TaNbC2 [P-6m2, no. 187] by PET-OMat-S (machine-learned potential) -> cell volume V (4 atoms) 53.24 Å³
GdIr2Si2 [I4/mmm] by DFT (r2SCAN) -> volume of the unit cell 165.6 Å³, number of formula units Z 2
HfIr3 [Pm-3m, no. 221] by rSCAN -> unit cell volume (4 atoms) 61.26 Å³
spinel MgIn2Se4 by DFT-LDA -> volume of the conventional unit cell 1434 Å³, number of atoms in the cell 56